DFT results

Formula & Symmetry & Theory & Result \\
\hline
Ag$_4$CuIn$_3$ & P3m1 & SevenNet-0 (machine-learned potential) & unit cell volume (8 atoms) 159.6 Å³ \\
CsCl-type CoSi & - & DFT (PBEsol) & volume of the unit cell 20.86 Å³; number of atoms in the cell 2 \\
Cs$_2$K$_2$ZnBi$_2$ & R$\bar{3}$m & hybrid DFT (HSE06) & conventional cell volume (hexagonal axes, 21 atoms) 1062 Å³ \\
LiSbF$_6$ & Fm$\bar{3}$m & SCAN+rVV10 & volume of the conventional unit cell (32 atoms) 458.6 Å³ \\